1. dibarium ferrite (P4/mmm): r2SCAN+U shifted to the HSE06 gap computed absorption edge offset above Eg 1.04 eV, direct absorption onset at α = 10 μm⁻¹ 3.81 eV, direct optical absorption coefficient α at λ = 589 nm 0.00 per μm, limiting efficiency of a 0.5-micrometre-thick solar cell based on the direct absorption spectrum 2.2 %
2. Ti2Ba3S7 (I4/mmm): r2SCAN shifted to the HSE06 gap computed absorption edge offset above Eg 0.23 eV, direct absorption onset at α = 10 μm⁻¹ 1.66 eV, direct optical absorption coefficient α at λ = 589 nm 23 per μm, limiting efficiency of a 0.5-micrometre-thick solar cell based on the direct absorption spectrum 15.0 %
3. CdTlSF (R-3m): r2SCAN+rVV10 shifted to the HSE06 gap computed absorption edge offset above Eg 0.09 eV, direct absorption onset at α = 10 μm⁻¹ 3.69 eV, direct optical absorption coefficient α at λ = 589 nm 0.00 per μm, limiting efficiency of a 0.5-micrometre-thick solar cell based on the direct absorption spectrum 12.3 %
4. manganese(III) fluoride (C2/c): r2SCAN+U shifted to the HSE06 gap computed absorption edge offset above Eg 0.01 eV, direct absorption onset at α = 10 μm⁻¹ 3.44 eV, direct optical absorption coefficient α at λ = 589 nm 0.00 per μm, limiting efficiency of a 0.5-micrometre-thick solar cell based on the direct absorption spectrum 14.6 %
5. PdFeHf2Sb2 (I-42d): r2SCAN shifted to the HSE06 gap computed absorption edge offset above Eg 0.68 eV, direct absorption onset at α = 10 μm⁻¹ 2.05 eV, direct optical absorption coefficient α at λ = 589 nm 15 per μm, limiting efficiency of a 0.5-micrometre-thick solar cell based on the direct absorption spectrum 15.0 %
6. double perovskite OsLa2NaO6: r2SCAN shifted to the HSE06 gap computed absorption edge offset above Eg 0.21 eV, direct absorption onset at α = 10 μm⁻¹ 2.94 eV, direct optical absorption coefficient α at λ = 589 nm 0.00 per μm, limiting efficiency of a 0.5-micrometre-thick solar cell based on the direct absorption spectrum 6.1 %
7. Sr3GeN3 (R-3): r2SCAN shifted to the HSE06 gap computed absorption edge offset above Eg 0.38 eV, direct absorption onset at α = 10 μm⁻¹ 1.46 eV
8. Cu2CeSr2Se5 (C2/m): r2SCAN shifted to the HSE06 gap computed absorption edge offset above Eg 0.19 eV, direct absorption onset at α = 10 μm⁻¹ 1.78 eV, direct optical absorption coefficient α at λ = 589 nm 21 per μm, limiting efficiency of a 0.5-micrometre-thick solar cell based on the direct absorption spectrum 26.5 %
9. Ca3Si2As4 (P21/c): r2SCAN shifted to the HSE06 gap computed absorption edge offset above Eg 0.60 eV, direct absorption onset at α = 10 μm⁻¹ 2.37 eV, direct optical absorption coefficient α at λ = 589 nm 2.0 per μm, limiting efficiency of a 0.5-micrometre-thick solar cell based on the direct absorption spectrum 15.3 %
10. MgBiSe2I (C2/m): r2SCAN shifted to the HSE06 gap + SOC computed absorption edge offset above Eg 0.01 eV, direct absorption onset at α = 10 μm⁻¹ 2.16 eV, direct optical absorption coefficient α at λ = 589 nm 9.2 per μm, limiting efficiency of a 0.5-micrometre-thick solar cell based on the direct absorption spectrum 26.9 %
11. RuPbF5 (C2/c): r2SCAN shifted to the HSE06 gap computed absorption edge offset above Eg 0.94 eV, direct absorption onset at α = 10 μm⁻¹ 3.72 eV, direct optical absorption coefficient α at λ = 589 nm 0.00 per μm, limiting efficiency of a 0.5-micrometre-thick solar cell based on the direct absorption spectrum 3.0 %
12. C15H8BrNS2 (P-1): r2SCAN+rVV10 shifted to the HSE06 gap computed absorption edge offset above Eg 0.01 eV, direct absorption onset at α = 10 μm⁻¹ 2.90 eV, direct optical absorption coefficient α at λ = 589 nm 0.00 per μm, limiting efficiency of a 0.5-micrometre-thick solar cell based on the direct absorption spectrum 6.5 %
13. CsHgAsSe3 (P21/c): r2SCAN+rVV10 shifted to the HSE06 gap computed absorption edge offset above Eg 0.12 eV, direct absorption onset at α = 10 μm⁻¹ 2.76 eV, direct optical absorption coefficient α at λ = 589 nm 0.00 per μm, limiting efficiency of a 0.5-micrometre-thick solar cell based on the direct absorption spectrum 14.1 %
14. C14H11FN2O3 (Cc): r2SCAN+rVV10 shifted to the HSE06 gap computed absorption edge offset above Eg 0.00 eV, direct absorption onset at α = 10 μm⁻¹ 2.58 eV, direct optical absorption coefficient α at λ = 589 nm 0.00 per μm, limiting efficiency of a 0.5-micrometre-thick solar cell based on the direct absorption spectrum 11.4 %
15. PaPm3Cs3S8 (R-3m): r2SCAN+rVV10 shifted to the HSE06 gap (remark: 4f levels left out) computed absorption edge offset above Eg 0.34 eV, direct absorption onset at α = 10 μm⁻¹ 4.49 eV, direct optical absorption coefficient α at λ = 589 nm 3.5 per μm, limiting efficiency of a 0.5-micrometre-thick solar cell based on the direct absorption spectrum 15.9 %
16. Mn2CsO4 (Pmmn): r2SCAN+U shifted to the HSE06 gap computed absorption edge offset above Eg 0.46 eV, direct absorption onset at α = 10 μm⁻¹ 4.07 eV, direct optical absorption coefficient α at λ = 589 nm 0.00 per μm, limiting efficiency of a 0.5-micrometre-thick solar cell based on the direct absorption spectrum 5.8 %